DFT results

MACE-MPA-0 (machine-learned potential) predicts that Ta4AsBr (space group P4mm) has a unit-cell volume (6 atoms) of 132.0 Å³ and a volume per atom of 22.01 Å³.
vdW-DF2 predicts that cobalt rhodium oxide (CoRhO4) (space group P2/m) (remark: doubtful) has a unit-cell volume of 70.33 Å³ and a number of atoms in the cell of 6.
DFT-r2SCAN gives Mg13Cd4In2Te18 (space group Pmm2) a unit-cell volume (Z = 1) of 1265 Å³.
PET-MAD-S 1.6 (machine-learned potential) gives the Cu-Au-In compound Cu7AuIn (space group Imm2) a unit-cell volume of 238.8 Å³, a number of atoms in the cell of 18 and a volume per atom of 13.27 Å³.
DFT-r2SCAN predicts that the Sr-In-Sn compound SrIn3Sn2 (space group Cmmm) has a unit-cell volume (12 atoms) of 337.1 Å³ and a volume per atom of 28.09 Å³.
DFT-r2SCAN gives the Rb-Pt compound RbPt3 (space group Pmmn) a unit-cell volume of 216.0 Å³ and a number of formula units Z of 2.
r²SCAN+U gives radium chromium tungsten oxide (Ra2CrWO6) (space group I4/mmm) a unit-cell volume of 289.8 Å³ and a number of formula units Z of 2.
DFT-HSE06 gives Ag2SbInTe4 (space group C2) a unit-cell volume of 574.1 Å³ and a number of formula units Z of 2.
SevenNet-0 (machine-learned potential) predicts that ZnAlBS4 (space group I-4) has a unit-cell volume (Z = 2) of 269.5 Å³ and a volume per atom of 19.25 Å³.
DFT-r2SCAN gives barium gold oxide (BaAuO2) (space group C2/m) a unit-cell volume of 288.8 Å³ and a number of atoms in the cell of 16.
PET-OMAD-S (machine-learned potential) gives calcium scandium copper telluride (CaScCuTe3) (space group Cmcm) a unit-cell volume of 610.4 Å³ and a number of atoms in the cell of 24.
DFT (LDA) gives Y4AsSbBi2 (space group P2/m) a unit-cell volume (8 atoms) of 218.1 Å³.
rev-vdW-DF2 gives HfSSe (space group P63mc) a unit-cell volume (6 atoms) of 142.3 Å³.
DFT-r2SCAN predicts that InGaAlBSb4 (space group I-4) has a unit-cell volume (Z = 2) of 437.4 Å³.
PET-MAD-S 1.6 (machine-learned potential) predicts that tantalum vanadium oxide (TaVO5) (space group Pm) has a unit-cell volume of 87.04 Å³, a number of atoms in the cell of 7 and a volume per atom of 12.43 Å³.
r²SCAN-L predicts that zinc palladium silicide (ZnPd2Si2) (space group C2/m) has a unit-cell volume (Z = 2) of 162.6 Å³.
PET-MAD-S 1.6 (machine-learned potential) gives Ca2Zn2Al (space group Immm) a unit-cell volume (Z = 2) of 228.2 Å³ and a volume per atom of 22.82 Å³.
r²SCAN+rVV10 gives sodium strontium gallium phosphide (NaSrGaP2) (space group C2/m) a unit-cell volume (20 atoms) of 488.6 Å³ and a volume per atom of 24.43 Å³.
GFN1-xTB (tight binding) gives Sn4SiGe3 (space group Pmm2) a unit-cell volume of 226.5 Å³ and a number of atoms in the cell of 8.
r²SCAN+D4 gives magnesium indium oxide (MgIn5O8) (space group F-43m) a unit-cell volume of 751.9 Å³ and a number of atoms in the cell of 56.
DFT-r2SCAN gives zirconium silicide (Zr6Si) (space group Pbcm) a unit-cell volume (28 atoms) of 613.5 Å³ and a volume per atom of 21.91 Å³.
DFT-PBE predicts that strontium magnesium hydride (SrMgH4) (space group Cmc21) has a unit-cell volume (24 atoms) of 301.4 Å³ and a volume per atom of 12.56 Å³.
r²SCAN+rVV10 gives lithium thallium protactinium selenide (LiTl3Pa2Se6) (space group C2/m) a unit-cell volume of 693.6 Å³ and a number of formula units Z of 2.
DFT-PBE gives sodium praseodymium telluride (NaPrTe2) (space group Fd-3m) a unit-cell volume of 2198 Å³ and a number of formula units Z of 16.
DFT-r2SCAN predicts that Co8Ni23Cu (space group P4/mmm) has a unit-cell volume (32 atoms) of 342.1 Å³.
DFT-r2SCAN predicts that tin lead sulfide (Sn3PbS4) (space group Pm-3m) has a unit-cell volume of 200.5 Å³ and a number of formula units Z of 1.
PET-OMat-S (machine-learned potential) predicts that lime (CaO) has a unit-cell volume of 113.4 Å³ and a number of formula units Z of 4.
DFT-PBEsol predicts that the Ni-In-Bi compound Ni3In2Bi2 (space group C2/m) has a unit-cell volume (14 atoms) of 265.6 Å³ and a volume per atom of 18.97 Å³.
PET-MAD-S 1.6+D3(BJ) (machine-learned potential) predicts that Cu2ZnSiSeSTe2 (space group Cm) has a unit-cell volume (Z = 2) of 359.6 Å³ and a volume per atom of 22.47 Å³.
DFT-r2SCAN gives Cd3In2GaP3Se3 (space group Cm) a unit-cell volume of 625.2 Å³ and a number of formula units Z of 2.
DFT-r2SCAN predicts that barium strontium niobium oxide (Ba3Sr2Nb4O15) (space group P-3m1) has a unit-cell volume (Z = 1) of 336.2 Å³.
r²SCAN+rVV10 gives Sn3SeS2 (space group P-3m1) a unit-cell volume (Z = 1) of 150.0 Å³.